Simulation summary

Calculations on RbCuF6 in R-3m with rSCAN yield a hole eff. mass (directional harmonic avg.) of 4.930 m0.
With r2SCAN+rVV10 with HSE06 band edges, we obtain for a vacant indium site (Va_In) in AgZnInTe3 in Cm (in the growth regime where the defect forms most readily) (remark: further charges may be stable) a defect formation energy with E_F halfway between the VBM and CBM of 1.22 eV.
Calculations on Li8Te2O9 in P-1 with r2SCAN meta-GGA yield an electron polaron level below the CBM of 3.02 eV, an electron self-trapping energy of 1.31 eV and a depth of the self-trapped electron level on Te of 3.02 eV.
Calculations on zirconium trisulfide (ZrS3) in P2_1/m with r2SCAN+rVV10 yield a Zr rms displacement from equilibrium along a, ⟨u_a²⟩^(1/2), at 298 K of 0.083 angstrom, a root-mean-square displacement of zirconium atoms along b at 298 K of 0.066 angstrom, a Zr c-axis RMS displacement at 298 K of 0.086 angstrom, a S rms displacement from equilibrium along a, ⟨u_a²⟩^(1/2), at 298 K of 0.094 angstrom, a root-mean-square displacement of sulfur atoms along b at 298 K of 0.094 angstrom and a S c-axis RMS displacement at 298 K of 0.101 angstrom.